Calculated properties

compound	space group	case	functional	remark	result
rhombohedral Cs2TlInI6	R-3	-	r²SCAN+rVV10	-	field gradient Vzz (In) 0.24 ×10²¹ V/m²; field gradient's asymmetry (In) 0.00; quadrupole coupling size (In) 4.47 MHz; highest NQR line (In) 0.744 MHz; field gradient Vzz (I) 41.3 ×10²¹ V/m²; field gradient's asymmetry (I) 0.05
monoclinic Ba4IrAg	C2/c	-	DFT-r2SCAN	-	field gradient Vzz (Ag) -1.23 ×10²¹ V/m²; field gradient's asymmetry (Ag) 0.78
monoclinic CuMn2F9	C2/m	-	r²SCAN+U	-	field gradient Vzz (Cu) 24.0 ×10²¹ V/m²; field gradient's asymmetry (Cu) 0.03; quadrupole coupling size (Cu) 128 MHz; highest NQR line (Cu) 63.8 MHz; field gradient Vzz (Mn) -4.04 ×10²¹ V/m²; field gradient's asymmetry (Mn) 0.02
Fe(IO3)3	P63	-	r²SCAN+SOC	-	magnetic anisotropy constant -0.12 MJ/m³; magnetic anisotropy energy -0.15 meV per magnetic atom
orthorhombic LaTaN2O	Pmc2_1	-	HLE17	-	hole mass (harmonic mean over directions) 2.322 m_e
cubic Mg4PdAg	F-43m	-	DFT-r2SCAN	-	states at the Fermi level 0.42 per eV per atom
tetragonal PuGa6	P4/nbm	(100) facet, terminated by half a layer of PuGa2 over 2 Ga	DFT-r2SCAN	-	tensile surface stress averaged over directions 0.4 N/m
Ca2MnTiO6	P21/c	at 300 K	r²SCAN+U	-	frequency below which heat is carried (50%) 94 cm-1; frequency below which heat is carried (90%) 300 cm-1
trigonal RbCaMn2I8	P-3	-	r²SCAN+U+rVV10	-	states at the Fermi level per eV per atom of its element (Ca 3d) 0.063; states at the Fermi level per eV per atom of its element (Mn 3d) 0.24; states at the Fermi level per eV per atom of its element (I 5p) 0.86
rhombohedral Y2Ag15Zn2	R-3m	-	DFT-r2SCAN	-	interband ε2 (3 eV) 5.4; interband ε2 (5 eV) 4.2
monoclinic Li4MgReO6	C2	-	DFT-r2SCAN	-	theoretical least direct gap 0.48 eV; theoretical band gap with spin-orbit coupling 0.42 eV
BaAuAl	P213	-	DFT-r2SCAN	-	shear modulus 19.6 GPa; Young's modulus 52.2 GPa; Poisson ratio 0.33; density 6.98 g/cm³; hydrostatic bulk modulus 50.6 GPa; universal anisotropy index 0.14
trigonal Sn3As2S6	P-3	-	r²SCAN+rVV10	-	energy of formation -0.27 eV per atom
fluorite-type nickel disilicide	-	(111) facet	RPBE	on (111), O next to Si, H to Ni and Si	energy of H2O's fragments side by side in RPBE -0.52 eV
monoclinic potassium hydrogen disulfate	P2_1/c	-	DFT-r2SCAN	-	mean Bader charge (K) 0.92 e; mean Bader charge (H) 0.68 e; mean Bader charge (S) 3.96 e; mean Bader charge (O) -1.36 e
orthorhombic lithium indium telluride	Pmc2_1	-	r²SCAN+rVV10	-	net moment 0.00 μB per atom
orthorhombic Y3OsO7	C222_1	-	r²SCAN shifted to the HSE06 gap	-	theoretical onset above band gap 0.27 eV; onset of direct absorption at 10 per μm 3.10 eV; direct absorption at 589 nm 0.00 per μm; efficiency of an ideal solar cell 0.5 μm thick by direct absorption 10.5 %
trigonal Sn6STe5	P-3m1	-4.5% (10-10) biaxial strain	DFT-PBEsol	doubtful: differences from other cells or methods may come from unequal k-meshes, smearings or other settings	lowest optical phonon at the zone centre (negative if imaginary) 13.53 cm⁻¹
orthorhombic TiNb2Si6	C222	-	DFT-r2SCAN	-	field gradient Vzz (Ti) 1.66 ×10²¹ V/m²; field gradient's asymmetry (Ti) 0.79; quadrupole coupling size (Ti) 9.93 MHz; highest NQR line (Ti) 1.99 MHz; field gradient Vzz (Nb) 1.89 ×10²¹ V/m²; field gradient's asymmetry (Nb) 0.60
monoclinic La4RuCl5	C2/m	-	r²SCAN+rVV10	-	electrons per atom (filled shells, Cl 3p) 5.4; band centre from the Fermi level (filled shells, Cl 3p) -6.17 eV
LaNi2Al	Pmma	-	DFT-r2SCAN	-	interband ε2 (0.5 eV) 83; interband ε2 (0.75 eV) 63; interband ε2 (1 eV) 38; interband ε2 (1.25 eV) 31; interband ε2 (1.5 eV) 24; interband ε2 (2 eV) 16
orthorhombic BaSrZr2O6	Cmmm	-	DFT-r2SCAN	-	shear modulus 95.7 GPa; Young's modulus 239 GPa; Poisson ratio 0.25; density 5.78 g/cm³; hydrostatic bulk modulus 156 GPa; universal anisotropy index 0.09
tetragonal magnesium indium sulfide	P4_122	temperature: 300, grain: 50	Boltzmann equation in r²SCAN+rVV10	-	mean lattice thermal conductivity at 300 K by the Boltzmann equation in r2SCAN 5.65 W/(m K); lattice thermal conductivity in its worst direction at 300 K by the Boltzmann equation in r2SCAN 5.38 W/(m K); ratio of the best direction's lattice thermal conductivity to the worst's at 300 K by the Boltzmann equation in r2SCAN 1.15; mean width of the phonons, as a share of their frequency, at 300 K by the Boltzmann equation in r2SCAN 1.83 %; share of the lattice thermal conductivity that is tunnelling between modes at 300 K by the Boltzmann equation in r2SCAN 5.19 %; mean lattice thermal conductivity in r2SCAN with dispersion forces at 300 K in grains of 50 nm 1.8 W/(m K)
orthorhombic SrFeRhAs2	F222	ordered I-4m2 structure	DFT-HSE06	-	density of states within about 0.4 eV of the Fermi level 0.302 states/eV per atom